{"formula": "amorphous In60Sn40 oxide", "xc": "r2SCAN with HSE06's shift", "remark": "a learned potential made the glass", "refractive index at 633 nm": 2.118}
{"formula": "glassy Si0.66N0.34:H (6 at.% H, mass density 2.383 g cm⁻³)", "xc": "r2SCAN with HSE06's shift", "remark": "a learned potential made the glass; this method failed a lab check: refractive index", "refractive index at 633 nm": 3.190}
{"formula": "glassy Sn0.37Zn0.34Si0.29Ox", "xc": "r2SCAN with HSE06's shift", "remark": "a learned potential made the glass", "refractive index at 633 nm": 1.851}
{"formula": "amorphous Zn55Sn27In12Ga6 oxide", "xc": "r2SCAN with HSE06's shift", "remark": "a learned potential made the glass", "refractive index at 633 nm": 2.082}